With DFT (r2SCAN), we obtain for trigonal K₃ClI₂ (space group P-3m1) a unit cell volume (Z = 1) of 238.2 Å³.
Calculations on orthorhombic Nb₁₁V (space group Cmmm) with HSE12s (remark: doubtful: it relaxed to a cell whose proportions differ from the given one's by over 8%) yield a volume of the unit cell (24 atoms) of 419.4 Å³.
Calculations on triclinic CsNa₂Ge₃S₆ (space group P-1) with HSEsol yield a volume of the conventional unit cell (24 atoms) of 671.3 Å³.
Calculations on tetragonal Sc₄AsTe₄ (space group I4/m) with DFT (r2SCAN) yield a unit cell volume of 485.0 Å³ and a number of formula units Z of 2.
Calculations on SrSi (space group Pnma) with DFT (r2SCAN) yield a cell volume (8 atoms) of 220.6 Å³.
Calculations on orthorhombic FeGaGe (space group Fddd) with DFT (r2SCAN) yield a unit cell volume of 688.8 Å³ and a number of formula units Z of 16.
Calculations on tetragonal Ni₁₂SnSi₃ (space group P4/mmm) with DFT-PBEsol yield a unit cell volume (16 atoms) of 174.1 Å³.
Calculations on PdGa (space group P213) with DFT (r2SCAN) yield a unit cell volume of 118.0 Å³, a number of atoms in the cell of 8 and a volume per atom of 14.75 Å³.
Calculations on trigonal AgAlS₂ (space group P3m1) with hybrid DFT (HSE06) yield a cell volume V of 73.31 Å³ and a number of atoms in the cell of 4.
With HSEsol, we obtain for MgCdSe2 (space group Pna21) a cell volume of 429.9 Å³ and a number of formula units Z of 4.
With r2SCAN+rVV10, we obtain for rhombohedral KYTe₂ (space group R-3m) a unit-cell volume (hexagonal axes, 12 atoms) of 420.6 Å³.
Calculations on monoclinic Sr₂YVO₆ (space group P2₁/c) with DFT (r2SCAN) yield a conventional cell volume of 263.8 Å³ and a number of formula units Z of 2.
With r2SCAN+rVV10, we obtain for Bi2O2Se (space group P-3m1) a unit cell volume of 95.85 Å³ and a number of formula units Z of 1.
Calculations on cubic Sc₃Ti₁₃C₁₄ (space group Pm-3m) with DFT (r2SCAN) yield a unit cell volume (Z = 2) of 673.8 Å³.
With PET-MAD-S 1.6 (machine-learned potential), we obtain for CuBiSF2 (space group Cmcm) a unit cell volume of 350.7 Å³ and a number of atoms in the cell of 20.
Calculations on monoclinic NaH₃Se₂O₆ (space group P2₁/c) with PBE0 yield a unit-cell volume of 304.6 Å³ and a number of atoms in the cell of 24.